{"formula": "Ba3Ag2", "sg": "R-3, No. 148", "xc": "DFT-PBEsol", "volume of the conventional unit cell (hexagonal axes) [Å³]": 1751, "number of atoms in the cell": 45}
{"formula": "ZrTaO4F", "sg": "P222_1, No. 17", "xc": "DFT-PBEsol", "volume of the conventional unit cell (14 atoms) [Å³]": 184.1, "volume per atom [Å³]": 13.15}
{"formula": "SrW2O7", "sg": "Cmc21", "xc": "DFT-r2SCAN", "volume of the conventional unit cell (40 atoms) [Å³]": 545.6}
{"formula": "CuIrO2", "sg": "R-3m, No. 166", "xc": "DFT-r2SCAN", "volume of the conventional unit cell (hexagonal axes) [Å³]": 146.6, "number of formula units Z": 3}
{"formula": "Zr6InSi", "sg": "P-6m2, No. 187", "xc": "PET-OMAD-S (machine-learned potential)", "volume of the conventional unit cell (Z = 1) [Å³]": 163.7}
{"formula": "WVC", "sg": "I-4m2, No. 119", "xc": "DFT-PBEsol", "volume of the conventional unit cell (Z = 4) [Å³]": 139.5}
{"formula": "Hf2Cu2Al3", "sg": "Cmcm", "xc": "DFT-r2SCAN", "volume of the conventional unit cell [Å³]": 451.6, "number of formula units Z": 4}
{"formula": "Rb2SBr6", "sg": "Fm-3m, No. 225", "xc": "r2SCAN+rVV10", "volume of the conventional unit cell (Z = 4) [Å³]": 1101}
{"formula": "Rb4NaCe3S8", "sg": "R-3m, No. 166", "xc": "r2SCAN+rVV10", "volume of the conventional unit cell (hexagonal axes) [Å³]": 1361, "number of formula units Z": 3, "volume per atom [Å³]": 28.36}
{"formula": "GeB2O4", "sg": "Ama2, No. 40", "xc": "DFT-r2SCAN", "volume of the conventional unit cell (Z = 4) [Å³]": 253.7}
{"formula": "Fe5Co2Pt", "sg": "R3m, No. 160", "xc": "DFT-r2SCAN", "volume of the conventional unit cell (hexagonal axes) [Å³]": 292.3, "number of atoms in the cell": 24}
{"formula": "ZnAg5", "sg": "P4/mmm, No. 123", "xc": "DFT-r2SCAN", "volume of the conventional unit cell [Å³]": 100.3, "number of atoms in the cell": 6, "volume per atom [Å³]": 16.71}
{"formula": "Mg2Ni3O8", "sg": "C2/m, No. 12", "xc": "PET-OMat-S+D3(BJ) (machine-learned potential)", "volume of the conventional unit cell [Å³]": 250.6, "number of formula units Z": 2}
{"formula": "L12 TiPt3", "sg": "Pm-3m, No. 221", "xc": "MACE-MPA-0 (machine-learned potential)", "volume of the conventional unit cell (Z = 1) [Å³]": 61.31, "volume per atom [Å³]": 15.33}
{"formula": "TaNb5As2P4", "sg": "Imm2, No. 44", "xc": "SevenNet-0 (machine-learned potential)", "volume of the conventional unit cell [Å³]": 403.5, "number of formula units Z": 2, "volume per atom [Å³]": 16.81}
{"formula": "AgScSeS", "sg": "R3m, No. 160", "xc": "r2SCAN+rVV10", "volume of the conventional unit cell (hexagonal axes) [Å³]": 264.5, "number of atoms in the cell": 12}
{"formula": "TiNbCN", "sg": "P4/mmm, No. 123", "xc": "SevenNet-l3i5 (machine-learned potential)", "volume of the conventional unit cell (4 atoms) [Å³]": 42.63, "volume per atom [Å³]": 10.66}
{"formula": "PNSe", "sg": "P3_2, No. 145", "xc": "DFT-r2SCAN", "volume of the conventional unit cell (9 atoms) [Å³]": 168.1}
{"formula": "Cd4Co", "sg": "I4/m, No. 87", "xc": "vdW-DF3-opt2", "volume of the conventional unit cell (10 atoms) [Å³]": 188.8}
{"formula": "VCr2Mn", "sg": "F-43m, No. 216", "xc": "DFT-r2SCAN", "volume of the conventional unit cell (16 atoms) [Å³]": 210.1}
{"formula": "CaCl2", "sg": "Fm-3m, No. 225", "xc": "PET-OMAD-S (machine-learned potential)", "volume of the conventional unit cell (12 atoms) [Å³]": 290.4}
{"formula": "LaInGaAl2", "sg": "Cmcm, No. 63", "xc": "DFT (LDA)", "volume of the conventional unit cell (20 atoms) [Å³]": 424.7, "volume per atom [Å³]": 21.23}
{"formula": "ScSnSbS5", "sg": "C2/m, No. 12", "xc": "r2SCAN+rVV10", "volume of the conventional unit cell [Å³]": 751.0, "number of atoms in the cell": 32}
{"formula": "BaRuAsO6", "sg": "P312, No. 149", "xc": "GAM", "remark": "not the ground state", "volume of the conventional unit cell (9 atoms) [Å³]": 133.4}